Simulation summary

With DFT (r2SCAN), we obtain for Zr3Pt2N2 in R-3m a unit cell volume (hexagonal axes, 21 atoms) of 310.0 Å³.
Calculations on LaPd4Sn2 in P42/mnm with DFT (PBEsol) yield a cell volume of 270.6 Å³ and a number of formula units Z of 2.
Calculations on TaRhGe in Pnma with DFT (r2SCAN) yield a volume of the conventional unit cell of 182.8 Å³ and a number of formula units Z of 4.
Calculations on AgTe2Se4 in P-1 with r²SCAN+rVV10 yield a volume of the conventional unit cell of 187.5 Å³ and a number of formula units Z of 1.
Calculations on MgMn2B2 in I4/mmm with TM yield a cell volume of 98.47 Å³ and a number of atoms in the cell of 10.
With DFT (PBEsol), we obtain for KAgCl2 in P-3m1 a volume of the unit cell (Z = 1) of 98.28 Å³.
With PET-OMat-S (machine-learned potential), we obtain for Mg2Ru2P in P4/mbm a cell volume (10 atoms) of 159.9 Å³.
Calculations on Ga5N2P2Sb in R3m with SevenNet-0 (machine-learned potential) yield a volume of the conventional unit cell (hexagonal axes, 30 atoms) of 566.3 Å³.
Calculations on CaHfNi2 in P4/mmm with DFT (r2SCAN) yield a conventional cell volume (Z = 1) of 71.52 Å³.
Calculations on Hf3NiO in Cmcm with DFT (PBEsol) yield a unit cell volume (20 atoms) of 302.4 Å³ and a volume per atom of 15.12 Å³.
Calculations on hcp elemental cadmium with PET-MAD-S 1.6 (machine-learned potential) yield a unit cell volume (2 atoms) of 44.55 Å³ and a volume per atom of 22.27 Å³.
Calculations on ScGe2SbSeS4 in Cm with MACE-MPA-0 (machine-learned potential) yield a conventional cell volume of 439.3 Å³ and a number of formula units Z of 2.
Calculations on In2PAs in Cm with rSCAN yield a cell volume of 432.5 Å³ and a number of formula units Z of 4.
Calculations on Ag3ScZrTe5 in C2221 with r²SCAN+rVV10 yield a cell volume of 1044 Å³ and a number of formula units Z of 4.
With DFT (r2SCAN), we obtain for ScCuAu2 in Pmmn a unit-cell volume (Z = 2) of 133.3 Å³ and a volume per atom of 16.66 Å³.
Calculations on ZrMnAl2 in Cmcm with DFT (r2SCAN) yield a conventional cell volume of 271.5 Å³ and a number of formula units Z of 4.
With r²SCAN+rVV10, we obtain for RhTeCl in P63mc a volume of the conventional unit cell (Z = 2) of 139.2 Å³ and a volume per atom of 23.20 Å³.
Calculations on ZrIrGa2 in Cmcm with PET-OMAD-S (machine-learned potential) yield a cell volume V of 260.5 Å³ and a number of formula units Z of 4.
Calculations on La2MgNiO6 in P21/c with DFT (PBE) yield a volume of the unit cell of 235.4 Å³, a number of atoms in the cell of 20 and a volume per atom of 11.77 Å³.
With r²SCAN+rVV10, we obtain for GaAlTe3 in C2/m a conventional cell volume (Z = 4) of 691.2 Å³.
Calculations on WSi2 in P6/mmm with WC yield a unit-cell volume of 41.89 Å³ and a number of formula units Z of 1.
Calculations on Ni4TiAl3 in Im-3m with PET-OMat-S (machine-learned potential) yield a volume of the unit cell (16 atoms) of 199.1 Å³.
With r²SCAN+rVV10, we obtain for Be2Si2As3P in C2 a unit cell volume of 291.5 Å³ and a number of formula units Z of 2.
With r²SCAN+rVV10, we obtain for CsRbLi4As2 in Pmm2 a unit cell volume of 204.7 Å³ and a number of formula units Z of 1.